Simulation summary

Li2F (space group P-3m1) by DFT-PBE => unit cell volume 36.49 Å³, number of formula units Z 1, volume per atom 12.16 Å³
Ca2NiO2Cl2 (space group I4/mmm) by r2SCAN+U+rVV10 => volume of the unit cell (Z = 2) 220.9 Å³
Ti4Ga3Al (space group Pmm2) by DFT-r2SCAN => conventional cell volume 127.9 Å³, number of atoms in the cell 8
Ca7Ge3N2 (space group I4/mmm, tetragonal) by DFT-r2SCAN => conventional cell volume 562.8 Å³, number of atoms in the cell 24
TaNbCN (space group Pmm2, orthorhombic) by SCAN => unit cell volume (8 atoms) 89.27 Å³
As2Te3 (space group P2_1/c, monoclinic) by r2SCAN+rVV10 => unit cell volume 617.0 Å³, number of atoms in the cell 20
CaCuP2O7 (space group P2_1/c, monoclinic) by revPBE => unit cell volume (44 atoms) 565.0 Å³
MgZrSc5Sn (space group Amm2, orthorhombic) by DFT-PBEsol => volume of the conventional unit cell (Z = 2) 356.8 Å³